First-principles data

When CaPtMnSi2 (I-4m2) is calculated with DFT-LDA (remark: doubtful), the formation energy from the elements is -0.74 eV per atom.